DFT results

Zr₆MnGe₂ in P6̄2m, hexagonal; r²SCAN; unscreened plasma energy of free electrons: 2.52 eV; least unscreened plasma energy over polarisations: 1.93 eV; lowest plasmon: 16.99 eV; plasmonic quality −ε1/ε2 at 633 nm: 0.02; sunlight absorbed by an opaque piece: 43 %; daylight through a 10 nm film: 25 %
Ti₆O₂N in P3̄1m, trigonal; r²SCAN; unscreened plasma energy of free electrons: 2.76 eV; least unscreened plasma energy over polarisations: 2.69 eV; sunlight absorbed by an opaque piece: 47 %; daylight through a 10 nm film: 23 %; width of hyperbolic range: 0.00 eV
Fe₂MnGa in Fm3̄m, cubic; r²SCANh; spin moment of Fe: 2.98 μB; spin moment of Mn: 3.90 μB
Co(BF₄)F(110) surface in C2/c, monoclinic, F termination above BF, from the bulk band edges; r²SCAN+U; surface electron affinity: 4.80 eV
LiCdBSe3 in Cc, (11-2) surface; r²SCAN+rVV10; surface energy: 0.44 J/m²
C₁₁H₁₁AgN₂O₃S in P1̄, triclinic; r²SCAN+rVV10; energy above hull: 245 meV/atom; cohesive energy: 4.84 eV/atom; density: 2.12 g/cm³
Ti₄Nb₂In in C2/m, monoclinic; r²SCAN; states at the Fermi level per eV per atom of its element (Ti 3d): 0.93; states at the Fermi level per eV per atom of its element (Nb 4d): 0.89; states at the Fermi level per eV per atom of its element (In 5s): 0.025; states at the Fermi level per eV per atom of its element (In 5p): 0.22
PdTcO5 in P1; r²SCAN+rVV10 shifted to the HSE06 gap; calculated onset above band gap: 0.02 eV; onset of direct absorption at 10 per μm: 2.29 eV; direct absorption at 589 nm: 0.00 per μm; efficiency of an ideal solar cell 0.5 μm thick by direct absorption: 16.6 %
Co₂Sn₃S₃ in R3̄, rhombohedral; HSE06; calculated least direct gap: 1.23 eV; calculated band gap with spin-orbit coupling: 0.99 eV
Mo3S4 on SiGe(110); r²SCAN; interface energy: 0.66 J/m²
CaTcO3 in Pnma, at 300 K; r²SCAN; lattice thermal conductivity: 8.9 W/(m K); isotopically pure lattice thermal conductivity: 9.0 W/(m K); lattice thermal conductivity in 100 nm grains: 6.2 W/(m K); lattice thermal diffusivity: 3.2 mm²/s; isochoric heat capacity: 2.80 MJ/(m³ K); heat capacity weighted anharmonic linewidth percent of frequency: 1.5
La₃Sn₄ in Cmcm, orthorhombic; r²SCAN; volume: 31.3 Å³ per atom